Calculated properties

With DFT (PBE), we obtain for AlInGa₂O₆ [Cm, no. 8] a unit-cell volume of 234.4 Å³ and a number of formula units Z of 2.
Calculations on La2SnBr2 [R-3m] with PET-OMAD-S+D3(BJ) (machine-learned potential) yield a conventional cell volume (hexagonal axes, Z = 3) of 485.6 Å³.